Task: estimate the r2SCAN+rVV10 result for amorphous Al2O3-doped HfO2 (21.2 mol% Al2O3) (remark: a learned potential made the glass).
Answer: phonon entropy Sph (T = 300 K) 2.18 k_B per atom and zero-point vibrational energy (ZPVE) 74.7 meV per atom

Task: estimate the r2SCAN+rVV10 result for a-Ge34S10Se30Te26 (remark: a learned potential made the glass).
Answer: phonon entropy Sph (T = 300 K) 4.94 k_B per atom and zero-point vibrational energy (ZPVE) 27.1 meV per atom

Q: What does r2SCAN+rVV10 give for amorphous C45N26Si21H8 at 2.887 g/cm³ (remark: a learned potential made the glass; the alloy has partly unmixed)?
A: The phonon entropy Sph (T = 300 K) is 0.865 k_B per atom and the zero-point vibrational energy (ZPVE) is 152 meV per atom.

Q: What does r2SCAN+rVV10 give for amorphous Si67Al33 oxynitride with 38% N (remark: a learned potential made the glass)?
A: The phonon entropy Sph (T = 300 K) is 1.46 k_B per atom and the zero-point vibrational energy (ZPVE) is 103 meV per atom.

Task: estimate the r2SCAN+rVV10 result for a-Si0.58N0.42 (density 2.467 g/cm³) (remark: a learned potential made the glass).
Answer: phonon entropy Sph (T = 300 K) 1.58 k_B per atom and zero-point vibrational energy (ZPVE) 93.1 meV per atom

Task: estimate the r2SCAN+rVV10 result for amorphous Sb32As13Te55 (remark: a learned potential made the glass).
Answer: phonon entropy Sph (T = 300 K) 5.98 k_B per atom and zero-point vibrational energy (ZPVE) 17.8 meV per atom

Q: What does DFT-r2SCAN give for B17Co27Fe56 metallic glass (remark: a learned potential made the glass)?
A: The phonon entropy Sph (T = 300 K) is 3.13 k_B per atom and the zero-point vibrational energy (ZPVE) is 46.6 meV per atom.

Task: estimate the r2SCAN+rVV10 result for a-Si0.83Zr0.09Al0.08O1.96 (remark: a learned potential made the glass; the cells have voids).
Answer: phonon entropy Sph (T = 300 K) 1.76 k_B per atom and zero-point vibrational energy (ZPVE) 101 meV per atom

Task: estimate the DFT-r2SCAN result for Nb36W64 metallic glass (remark: a learned potential made the glass; some cells are partly ordered).
Answer: phonon entropy Sph (T = 300 K) 4.41 k_B per atom and zero-point vibrational energy (ZPVE) 27.1 meV per atom

Task: estimate the r2SCAN+rVV10 result for amorphous Ge40As26Se34 (remark: a learned potential made the glass).
Answer: phonon entropy Sph (T = 300 K) 4.59 k_B per atom and zero-point vibrational energy (ZPVE) 28.4 meV per atom

Task: estimate the DFT-r2SCAN result for a-Al13Ir13N33W41 (remark: a learned potential made the glass).
Answer: phonon entropy Sph (T = 300 K) 3.12 k_B per atom and zero-point vibrational energy (ZPVE) 55.0 meV per atom

Q: What does r2SCAN+rVV10 give for a-SiO2-ZnO-TiO2 (19 mol% ZnO and 18 mol% TiO2, balance SiO2) (remark: a learned potential made the glass)?
A: The phonon entropy Sph (T = 300 K) is 1.97 k_B per atom and the zero-point vibrational energy (ZPVE) is 92.6 meV per atom.

Task: estimate the r2SCAN+rVV10 result for an amorphous solid of 100.0% C by atoms, at 2.8 g/cm³ (remark: a learned potential made the glass).
Answer: phonon entropy Sph (T = 300 K) 0.533 k_B per atom and zero-point vibrational energy (ZPVE) 167 meV per atom

Task: estimate the r2SCAN+rVV10 result for a-Ge15Se85 (remark: a learned potential made the glass).
Answer: phonon entropy Sph (T = 300 K) 5.10 k_B per atom and zero-point vibrational energy (ZPVE) 26.4 meV per atom

Task: estimate the r2SCAN+rVV10 result for a-Ta0.88Zr0.12O2.44 (remark: a learned potential made the glass).
Answer: phonon entropy Sph (T = 300 K) 2.44 k_B per atom and zero-point vibrational energy (ZPVE) 71.4 meV per atom

Task: estimate the r2SCAN+rVV10 result for a-Sb25Se54Te21 (remark: a learned potential made the glass).
Answer: phonon entropy Sph (T = 300 K) 5.60 k_B per atom and zero-point vibrational energy (ZPVE) 20.5 meV per atom

Task: estimate the r2SCAN+rVV10 result for amorphous Si54Al25B14Ti7 oxide (remark: a learned potential made the glass).
Answer: phonon entropy Sph (T = 300 K) 1.72 k_B per atom and zero-point vibrational energy (ZPVE) 102 meV per atom

Task: estimate the r2SCAN+rVV10 result for an amorphous solid of 14.7% Na2O, 16.2% K2O, 18.4% BaO, 50.7% P2O5 by moles (remark: a learned potential made the glass).
Answer: phonon entropy Sph (T = 300 K) 2.45 k_B per atom and zero-point vibrational energy (ZPVE) 88.2 meV per atom

Q: What does r2SCAN+rVV10 give for a-ZnO-SiO2 (30 mol% SiO2, balance ZnO) (remark: a learned potential made the glass)?
A: The phonon entropy Sph (T = 300 K) is 2.42 k_B per atom and the zero-point vibrational energy (ZPVE) is 75.6 meV per atom.

Task: estimate the r2SCAN+rVV10 result for a-Si0.465N0.535 (density 2.68 g/cm³) (remark: a learned potential made the glass).
Answer: phonon entropy Sph (T = 300 K) 1.31 k_B per atom and zero-point vibrational energy (ZPVE) 103 meV per atom

Q: What does r2SCAN+rVV10 give for amorphous Ge5S71Se24 (remark: a learned potential made the glass)?
A: The phonon entropy Sph (T = 300 K) is 4.27 k_B per atom and the zero-point vibrational energy (ZPVE) is 38.4 meV per atom.

Task: estimate the r2SCAN+rVV10 result for a-HfO2-Ta2O5-GeO2 (27 mol% GeO2 and 22.7 mol% Ta2O5, balance HfO2) (remark: a learned potential made the glass).
Answer: phonon entropy Sph (T = 300 K) 2.41 k_B per atom and zero-point vibrational energy (ZPVE) 71.8 meV per atom

Q: What does r2SCAN+rVV10 give for a-Al0.86Hf0.14O1.57 (remark: a learned potential made the glass)?
A: The phonon entropy Sph (T = 300 K) is 1.68 k_B per atom and the zero-point vibrational energy (ZPVE) is 87.7 meV per atom.

Q: What does r2SCAN+rVV10 give for a-SiO2-K2O-P2O5 (19.5 mol% K2O and 10.4 mol% P2O5, balance SiO2) (remark: a learned potential made the glass)?
A: The phonon entropy Sph (T = 300 K) is 2.20 k_B per atom and the zero-point vibrational energy (ZPVE) is 92.8 meV per atom.